Calculated properties

At the r2SCAN level, InIr4Sc3 in #166 shows an energy of formation of -0.9 eV per atom. At the r2SCAN+U level, FeBa3O4 in #167 shows an energy of formation of -2.6 eV per atom. At the r2SCAN level, Ir2Fe in #8 shows an energy of formation of -0.1 eV per atom. According to PBEsol, Ag2Si in #71 has an energy of formation of 0.2 eV per atom. At the r2SCAN level, Sn3Yb9O2 in #164 shows an energy of formation of -1.4 eV per atom. At the r2SCAN level, CuMgP in #129 shows an energy of formation of -0.5 eV per atom. At the r2SCAN level, Al4Au3PdSr2 in #115 shows an energy of formation of -0.7 eV per atom. At the r2SCAN level, LaRh3B2 in P6/mmm shows an energy of formation of -0.7 eV per atom. At the BLYP level, lanthanum magnesium titanate (La2MgTiO6) in #14 shows an energy of formation of -3.4 eV per atom. At the HSE06 level, SnHgAgCuS4 in #82 shows an energy of formation of -0.3 eV per atom. According to r2SCAN+rVV10, K8Bi2Po in Immm has an energy of formation of -0.7 eV per atom. According to r2SCAN, inverse spinel magnesium orthostannate in #74 has an energy of formation of -2.5 eV per atom. At the r2SCAN level, Tl2SrZnF6 in C2/m shows an energy of formation of -2.8 eV per atom. At the r2SCAN level, Ta2NbSi2 in P4/mbm shows an energy of formation of -0.6 eV per atom. At the r2SCAN+rVV10 level, MnMg2N2 in #72 shows an energy of formation of -0.7 eV per atom. According to r2SCAN, lutetium hydride oxide (LuHO) in #216 has an energy of formation of -2.5 eV per atom. At the PBEsol level, Ag2ZnSnS3Se in Cm shows an energy of formation of -0.4 eV per atom. According to mBEEF, CoHfSi in #139 (remark: doubtful: it includes the strain energy of another functional's geometry) has an energy of formation of -0.7 eV per atom. At the r2SCAN+rVV10 level, NpPd2Rb2Se4 in #12 shows an energy of formation of -1.1 eV per atom. According to r2SCAN, Ru3Sc4Ge in #166 has an energy of formation of -0.7 eV per atom. According to HSE06+D3, inverse Heusler GaCoFe2 has an energy of formation of -0.1 eV per atom. According to r2SCAN, NiGd6Ba7Te12 in #148 has an energy of formation of -1.7 eV per atom. According to r2SCAN, Sc2Pt5Al in Pbam has an energy of formation of -1.2 eV per atom. At the r2SCAN level, Nb2HfB4 in #71 shows an energy of formation of -0.9 eV per atom.